K₃NbO(AsO₄)₂ (space group No. 62) was studied in r2SCANh, where its unit cell volume equals 958.2 Å³ and its number of formula units Z equals 4.
Co₆NiGe₂Si₂ (space group No. 156) was studied in DFT-PBEsol, where its unit cell volume equals 124.1 Å³ and its number of formula units Z equals 1.
Within DFT-PBE, BaZnOSe (space group No. 6) is found to have a unit cell volume (16 atoms) of 370.6 Å³.
Within r2SCAN+rVV10, KEuVSe₄ (space group No. 11) is found to have a conventional cell volume of 394.4 Å³, a number of atoms in the cell of 14 and a volume per atom of 28.17 Å³.